First-principles data

Compound	Symmetry	System	Functional	Remark	Result
CrNiCo4Al2	R-3m	-	DFT-PBEsol	-	isotropic aggregate V_S 3.171 km/s; θ_D^el 475.6 K
SrAgCu	P-6m2	(11-20) face, 13.4 Å thick film	DFT (LDA)	-	electronic density of states near the Fermi level (within about 0.2 eV) 0.377 states/eV per atom
TbWC2	Pnma	-	DFT-r2SCAN	-	C44 123 GPa; C55 139 GPa; C66 130 GPa
ordered CoTe1.5Se0.5	C2/m	-	r²SCAN+rVV10	-	density of states at the Fermi level with spin-orbit coupling 0.50 per eV per atom
YAlCl6	C2	-	HSE06+BSE	-	binding energy E_b of the lowest-energy direct exciton 1.459 eV; energy of the lowest optically active exciton 4.755 eV; BSE refractive index at 589 nm 1.888
Sr3Ni2Cu2Sb4	P-3m1	-	r²SCAN+rVV10	-	bare Drude plasma energy 3.02 eV; minimum unscreened plasma energy over polarizations 0.35 eV; energy of the lowest plasmon mode 12.96 eV; percentage of solar radiation absorbed by an opaque slab 59 %; light transmittance τ_v of a 10 nm layer 39 %; hyperbolic bandwidth 0.44 eV
Ta8Ru3Zn	P4/mmm	-	DFT-r2SCAN	-	electronic density of states near the Fermi level (within about 0.4 eV) 0.714 states/eV per atom
Cs2ThW3O12	R-3m	-	DFT-HSE06	-	computed energy gap 3.50 eV
Ta5VPt2	P-4m2	FM	DFT-HSE06	doubtful: it includes the strain energy of another functional's geometry	heat of formation -0.54 eV atom⁻¹
K2Cu(SeO3)2	C2/m	-	r²SCAN shifted to the HSE06 gap	-	static refractive index n(0) 1.76; clamped-ion dielectric permittivity ε(∞) 3.12; refractive index at 589 nm 1.79; long-wavelength refractive-index anisotropy 0.210; birefringence at 589 nm 0.236; V_d 35
Ta3In	P4/mmm	(110) surface, 12.1 Å film	r²SCAN+D3(BJ)	-	work function φ 4.80 eV
L12 FePd3	-	-	DFT-r2SCAN	-	avg. Bader charge (Fe) 0.84 e; avg. Bader charge (Pd) -0.28 e
InCr3VTe8	R3m	-	r²SCAN+rVV10	-	heat of formation -0.44 eV atom⁻¹
SiMnSe4	C2/m	-	rVV10	-	electronic density of states near the Fermi level (within about 0.2 eV) 0.241 states/eV per atom; spin polarization near E_F -9.52 %; max. atomic spin moment m_s 2.846 Bohr magnetons
P63/mmc NbSe2(0001) on P63/mmc Pm(0001)	-	-	r²SCAN+rVV10	-	W_sep 2.88 J m-2; shortest nearest-neighbour distance across the interface 2.92 Å; work function difference (NbSe2 minus Pm) 2.47 eV
TiCrPt4	Pmmm	-	DFT-PBEsol	-	bulk modulus B 244 GPa
BaAg2SiTeS3	P1	-	r²SCAN+rVV10	-	C45 2.7 GPa; C46 -5.0 GPa; C56 -0.2 GPa
SrLa2Cr2O7	I4/mmm	-	r²SCAN+U and HSE06	-	strongest infrared line wavenumber 607 cm^-1; absolute infrared intensity of the most intense band 3106 km/mol; sum of IR intensities 11579 km/mol; ω_LO,max 765 cm^-1
ErGa3 contact on Si(111)	-	-	r²SCAN with HSE06 band edges	this method failed its lab check; 4f levels left out	Schottky barrier Φ_n 0.55 eV; Schottky barrier Φ_p 0.57 eV
Rb3SrCe2S6	C2/m	-	r²SCAN+rVV10	-	avg. Bader charge (Rb) 0.80 e; avg. Bader charge (Sr) 1.52 e; avg. Bader charge (Ce) 1.96 e; avg. Bader charge (S) -1.31 e
TlTmSe2	R-3m	-	r²SCAN+rVV10	-	mean Tl on-site force constant 26 N/m; mean Tm on-site force constant 119 N/m; mean Se on-site force constant 89 N/m
YFeIn	C2/m	at 2 GPa	MACE-MPA-0 (machine-learned potential)	-	cell volume per atom 21.1 Å³ per atom
Hf2FePt	P4/mmm	-	DFT-r2SCAN	-	bulk modulus B 170 GPa
Cs2LiRhI6	P-3m1	-	r²SCAN+rVV10	-	electron DOS effective mass 3.0 m0; conduction-band effective DOS at room temperature 1.3e+20 per cm³; E_CB2 − E_CB1 0.42 eV; effective hole mass 1.3 m0; m_dh* 1.3 m0; effective DOS N_v (T = 300 K) 3.5e+19 per cm³